DFT results

## NiMoF6 (space group R-3)
r²SCAN results
enthalpy of formation: -2.54 eV/atom

## Hf₄SiAs (space group #124)
r²SCAN results
enthalpy of formation: -0.83 eV/atom

## BaO₆ (barium ozonide) (space group #92)
r²SCAN results
enthalpy of formation: -0.73 eV/atom

## In2Zr2Se3S3 (space group Pm)
MACE-MPA-0 (machine-learned potential) results
enthalpy of formation: -0.91 eV/atom

## PuNi₂Si₂ (space group #139)
MACE-MPA-0 (machine-learned potential) results
enthalpy of formation: -0.70 eV/atom

## VPd₂Au (space group #123)
LAK results
remark: doubtful: it includes the strain energy of another functional's geometry
enthalpy of formation: -0.10 eV/atom

## Ga3B2P3Sb2 (space group R3m)
r²SCAN results
enthalpy of formation: -0.03 eV/atom

## Ti₂RuNi₂Si₅ (space group #107), ordered, space group I4mm, 69% unlike pairs
GGA-PBEsol results
enthalpy of formation: -0.52 eV/atom

## TaCoNi4 (space group F-43m)
r²SCAN results
enthalpy of formation: -0.18 eV/atom

## In₄AlSb₃P₂ (space group #8)
HSE results
remark: doubtful: it includes the strain energy of another functional's geometry
enthalpy of formation: -0.26 eV/atom

## Sc₂CoAlGe (space group #12)
r²SCAN+rVV10 results
remark: doubtful: it includes the strain energy of another functional's geometry
enthalpy of formation: -0.65 eV/atom

## YNi₇Al₄ (space group #6)
MACE-MPA-0 (machine-learned potential) results
enthalpy of formation: -0.47 eV/atom

## DyHoGeCl₂ (space group #156)
r²SCAN+rVV10 results
enthalpy of formation: -1.95 eV/atom

## RbTl₂TaCl₈ (space group #10)
r²SCAN+rVV10 results
enthalpy of formation: -1.59 eV/atom

## GeC (germanium carbide) (space group #115)
GGA-PBEsol results
remark: doubtful: it relaxed to a cell whose proportions differ from the given one's by over 8%
enthalpy of formation: 1.00 eV/atom

## ordered Sn₀.₁₂₅Si₀.₈₇₅ (space group #166)
PET-OMat-S (machine-learned potential) results
enthalpy of formation: 0.07 eV/atom

## SrMgIr₂Ga₂ (space group #164)
r²SCAN results
enthalpy of formation: -0.58 eV/atom

## rhombohedral LN (space group #161)
revPBE+D3 results
enthalpy of formation: -2.52 eV/atom
experimental value: formation enthalpy = -1338 kJ/mol

## InBiTe (space group Pnma)
r²SCAN results
enthalpy of formation: -0.32 eV/atom

## Ti6TlInN2 (space group P4/mmm), 2 + 2 superlattice
PET-OMat-S (machine-learned potential) results
enthalpy of formation: -0.84 eV/atom

## Mn3Fe2Si3 (space group Pn-3m)
r²SCAN results
enthalpy of formation: -0.20 eV/atom

## Ta₂MoWC₂ (space group #156)
MS-B86bl results
enthalpy of formation: -0.31 eV/atom

## Ta₂Nb₄AsP₅ (space group #8)
DFT-LDA results
remark: doubtful: it includes the strain energy of another functional's geometry
enthalpy of formation: -1.02 eV/atom

## In₂Al₃PAs₄ (space group #119)
r²SCAN+D3(BJ)-ATM results
remark: doubtful: it includes the strain energy of another functional's geometry
enthalpy of formation: -0.51 eV/atom

## In₂S₂Te (space group #109)
DFT-LDA results
enthalpy of formation: -0.49 eV/atom

## In₂TeSe₂ (space group #109)
r²SCAN+rVV10 results
enthalpy of formation: -0.58 eV/atom

## Pr₃Ni (space group #62)
r²SCAN results
enthalpy of formation: -0.14 eV/atom

## Y₄MgPt (space group #216)
r²SCAN results
enthalpy of formation: -0.55 eV/atom

## Sr₂YMn₂O₇ (space group #11)
r²SCAN+U results
enthalpy of formation: -2.86 eV/atom

## ordered CuIn₀.₂Al₀.₈ (space group #123)
MACE-MPA-0 (machine-learned potential) results
remark: doubtful: it relaxed to a cell whose proportions differ from the given one's by over 8%
enthalpy of formation: -0.10 eV/atom

## Hf₃CuBi (space group #12)
r²SCAN results
enthalpy of formation: -0.13 eV/atom

## Sn₂ZnS₂Se (space group #36)
GGA-PBEsol results
enthalpy of formation: -0.43 eV/atom